First-principles data

Within r²SCAN, Mn3RhSe6 [R3] is found to have a field gradient Vzz (Rh) of -0.52 ×10²¹ V/m² and a field gradient's asymmetry (Rh) of 0.00.